## intermetallic Sr2AgSn in Fm-3m, No. 225
r²SCAN results
unscreened Drude plasma energy: 3.59 eV
ħω of the lowest plasmon: 7.50 eV
plasmonic figure of merit −ε′/ε″ at 633 nm: 0.11
solar absorptance at zero transmittance: 50 %
T_lum (film thickness 10 nm): 33 %
average imaginary part of the interband relative permittivity (800–2500 nm): 15

## LaAl2Ge2 (lanthanum aluminum germanide) in I4/mmm, No. 139
r²SCAN results
unscreened Drude plasma energy: 4.94 eV
minimum Drude plasma frequency over polarization directions: 4.08 eV
ħω of the lowest plasmon: 14.24 eV
solar absorptance at zero transmittance: 41 %
T_lum (film thickness 10 nm): 15 %
hyperbolic bandwidth: 0.00 eV

## intermetallic BaSr2Sn6 in P6/mmm, No. 191
r²SCAN results
unscreened Drude plasma energy: 4.26 eV
minimum Drude plasma frequency over polarization directions: 3.23 eV
ħω of the lowest plasmon: 11.16 eV
plasmonic figure of merit −ε′/ε″ at 633 nm: 0.43
solar absorptance at zero transmittance: 43 %
T_lum (film thickness 10 nm): 31 %

## intermetallic Mg3Rh2PtZn3 in P-62m, No. 189
r²SCAN results
unscreened Drude plasma energy: 5.05 eV
minimum Drude plasma frequency over polarization directions: 4.95 eV
ħω of the lowest plasmon: 10.72 eV
plasmonic figure of merit −ε′/ε″ at 633 nm: 0.28
solar absorptance at zero transmittance: 38 %
T_lum (film thickness 10 nm): 30 %

## intermetallic Y4Rh2In5 in P2/m, No. 10
r²SCAN results
unscreened Drude plasma energy: 3.87 eV
minimum Drude plasma frequency over polarization directions: 3.11 eV
ħω of the lowest plasmon: 12.55 eV
plasmonic figure of merit −ε′/ε″ at 633 nm: 0.55
solar absorptance at zero transmittance: 36 %
T_lum (film thickness 10 nm): 33 %

## intermetallic LaNi2ZnAl4 in Immm, No. 71
r²SCAN results
unscreened Drude plasma energy: 4.71 eV
minimum Drude plasma frequency over polarization directions: 4.10 eV
ħω of the lowest plasmon: 14.37 eV
solar absorptance at zero transmittance: 41 %
T_lum (film thickness 10 nm): 24 %
hyperbolic bandwidth: 0.00 eV

## intermetallic MgTaPt6 in P4/mmm, No. 123
r²SCAN results
unscreened Drude plasma energy: 3.47 eV
solar absorptance at zero transmittance: 41 %
T_lum (film thickness 10 nm): 13 %
average imaginary part of the interband relative permittivity (800–2500 nm): 30

## Pd7SnP2Te2 in I4/mmm, No. 139
r²SCAN results
unscreened Drude plasma energy: 4.77 eV
minimum Drude plasma frequency over polarization directions: 1.02 eV
ħω of the lowest plasmon: 16.18 eV
plasmonic figure of merit −ε′/ε″ at 633 nm: 0.56
solar absorptance at zero transmittance: 33 %
T_lum (film thickness 10 nm): 21 %

## V2W6Mo in P-3m1
r²SCAN results
unscreened Drude plasma energy: 6.49 eV
ħω of the lowest plasmon: 10.81 eV
plasmonic figure of merit −ε′/ε″ at 633 nm: 0.04
solar absorptance at zero transmittance: 37 %
T_lum (film thickness 10 nm): 19 %
hyperbolic bandwidth: 0.00 eV

## Y3Pt3Al in Cmcm
r²SCAN results
unscreened Drude plasma energy: 3.36 eV
minimum Drude plasma frequency over polarization directions: 2.31 eV
ħω of the lowest plasmon: 12.80 eV
plasmonic figure of merit −ε′/ε″ at 633 nm: 0.40
solar absorptance at zero transmittance: 40 %
T_lum (film thickness 10 nm): 35 %

## intermetallic YRuAl in Pbcm, No. 57
r²SCAN results
unscreened Drude plasma energy: 2.75 eV
minimum Drude plasma frequency over polarization directions: 2.23 eV
ħω of the lowest plasmon: 15.93 eV
plasmonic figure of merit −ε′/ε″ at 633 nm: 0.05
solar absorptance at zero transmittance: 43 %
T_lum (film thickness 10 nm): 23 %

## MoMn2PtN (molybdenum manganese platinum nitride) in P4/mmm, No. 123
r²SCAN results
unscreened Drude plasma energy: 5.18 eV
minimum Drude plasma frequency over polarization directions: 4.94 eV
ħω of the lowest plasmon: 19.43 eV
plasmonic figure of merit −ε′/ε″ at 633 nm: 0.15
solar absorptance at zero transmittance: 39 %
T_lum (film thickness 10 nm): 28 %